DFT results

Q: What does r²SCAN+U give for triclinic Tl2ZnPu3O12 (space group P-1, triclinic)?
A: The total ms (with SOC) is 1.87 μB per formula unit.

Q: What does PET-OMat-S (machine-learned potential) give for As_Si (site 7 of 7) in monoclinic GeSi13 (space group Cm, monoclinic) (1 in 65)?
A: The substitution energy is 0.25 eV.

Q: What does r²SCAN give for Co3Pt7 (space group C2/m)?
A: The K0 is 241 GPa.

Q: What does HSE give for Be2Zn3Al5As5Te5 (space group P2221)?
A: The computed bandgap is 2.19 eV.